First-principles data

We ran r2SCAN meta-GGA on TaNbGaB (P-3m1) and found that its interband ε2 (0.5 eV) is 32, its interband ε2 (0.75 eV) is 28, its interband ε2 (1 eV) is 27, its interband ε2 (1.25 eV) is 26, its interband ε2 (1.5 eV) is 21 and its interband ε2 (2 eV) is 18.

We ran r2SCAN meta-GGA on U<sub>2</sub>ReSi<sub>3</sub> (P6<sub>3</sub>/mmc) and found that its interband ε2 (0.5 eV) is 54, its interband ε2 (0.75 eV) is 43, its interband ε2 (1 eV) is 40, its interband ε2 (1.25 eV) is 37, its interband ε2 (1.5 eV) is 42 and its interband ε2 (2 eV) is 24.

We ran r2SCAN meta-GGA on Li<sub>4</sub>Hg<sub>3</sub>Bi (I4/mmm) and found that its interband ε2 (3 eV) is 6.9 and its interband ε2 (5 eV) is 3.1.

We ran r2SCAN meta-GGA on Na<sub>4</sub>P<sub>3</sub> (Cmcm) and found that its interband ε2 (3 eV) is 5.5 and its interband ε2 (5 eV) is 5.0.